First-principles data

lead zirconium fluoride (Pb₂ZrF₈) [Pnma]; r2SCAN; n(F 2p) per atom summed over filled states: 5.6; centre of gravity of the occupied F 2p states with respect to the top of the valence band: -2.20 eV
lanthanum zinc gallium silicide (La₂Zn₄GaSi₃) [P4̄m2]; r2SCAN; K0: 86 GPa
ScCu2 [I4/mmm]; LAK; lattice constant a: 3.312 Å; lattice parameter c: 8.537 Å
Mo [Im-3m], -2.4% uniaxial strain along [001]; spline MEAM (force field); strain-induced change in total energy: 10.69 meV/atom; axial stress under uniaxial loading (tensile positive): -9.030 GPa
SrB₂C₂ [I4/mcm]; r²SCAN+SOC; spin splitting of the valence band: 0.00 meV; valence-band spin-splitting coefficient α: 0.00 eV Å; energy separation of the spin-split conduction bands: 0.00 meV; conduction-band spin-splitting coefficient α: 0.00 eV Å
brownmillerite-type dicalcium aluminate, holes; HSE06+SOC; S (900 K, doping 1e+18 cm⁻³): 695 uV/K; S (900 K, doping 1e+19 cm⁻³): 496 uV/K; S (900 K, doping 1e+20 cm⁻³): 299 uV/K; S (900 K, doping 1e+21 cm⁻³): 116 uV/K
tetragonal SrTiO3 [I4/mcm], Nb on Ti's site; HSE06 (remark: further charges may be stable; By its imaginary polar vibration the perfect crystal would distort at 0 K, and these numbers are for the undistorted form); (1+/0) defect level above the top of the valence band: 3.39 eV; (1+/0) defect level below the bottom of the conduction band: 0.00 eV
zirconium platinum silicide (Zr₂PtSi₂) [Immm]; PET-MAD-S 1.6 (machine-learned potential); average volume per atom: 16.9 Å³/atom